| Compound | Space group | Functional | Result |
|---|---|---|---|
| monoclinic Hf$_2$NpNa$_3$N$_6$ | C2/m | r2SCAN | electron DOS effective mass 12 m_0; N$_C$ (300 K) 1.1e+21 per cm³; energy distance from the lowest conduction band to the next 0.42 eV; m$_h$ 2.3 m_0; DOS effective mass m*$_{DOS}$ (holes) 2.8 m_0; valence-band effective DOS at room temperature 1.2e+20 per cm³ |
| orthorhombic HgSrNaKSbAs | Pmc2$_1$ | HSE06 with spin-orbit coupling | HSE06 spin splitting at the conduction band minimum 20 meV; HSE06 linear spin-splitting constant α$_{CBM}$ 1.14 eV Å; proportion of Rashba-type spin texture at the CB edge calculated with HSE06 90 %; fraction of the CBM spin texture along a single axis (HSE06) 80 %; overall single-axis fraction of the CBM spin texture (HSE06) 79 %; valley splitting at the valence band maximum (HSE06) 0.000 meV |
| Ba2RhCu2 | R-3m | r2SCAN+rVV10 | bare conduction-electron plasma energy E$_p$ 2.97 eV; lowest of the three principal unscreened plasma energies 2.92 eV; lowest bulk plasmon energy 7.05 eV; −ε$_1$/ε$_2$ at 633 nm 0.03; solar absorptivity of the opaque material 48 %; luminous transmittance T$_{lum}$ for a 10 nm thin film 42 % |
| Sc2NiRh | P4/mmm | r2SCAN | wavelength of the reflectance dip 500 nm; minimum reflectance of the dip 28 % |